{"formula": "GeI2Cl2", "sg": "C2/c", "xc": "r2SCAN+rVV10", "net magnetic moment [μB per formula unit]": 0.00}
{"formula": "Sr9W4O21", "sg": "R-3c", "xc": "r2SCAN", "net moment [μB/formula unit]": 0.00}